Simulation summary

monoclinic Cs2GeSe4 in C2/m, no. 12 | r²SCAN+rVV10 | molar heat capacity at constant volume at 50 K: 95.9 J/(mol K) | molar heat capacity at constant volume at 100 K: 135.1 J/(mol K) | molar heat capacity at constant volume at 200 K: 161.0 J/(mol K) | molar heat capacity at constant volume at 298 K: 168.0 J/(mol K) | molar heat capacity at constant volume at 600 K: 172.9 J/(mol K) | molar heat capacity at constant volume at 1000 K: 174.3 J/(mol K)
tetragonal CsLiBr2 in P4/nmm, no. 129 | r²SCAN+rVV10 | molar heat capacity at constant volume at 50 K: 54.8 J/(mol K) | molar heat capacity at constant volume at 100 K: 77.2 J/(mol K) | molar heat capacity at constant volume at 200 K: 91.6 J/(mol K) | molar heat capacity at constant volume at 298 K: 95.6 J/(mol K) | molar heat capacity at constant volume at 600 K: 98.8 J/(mol K) | molar heat capacity at constant volume at 1000 K: 99.2 J/(mol K)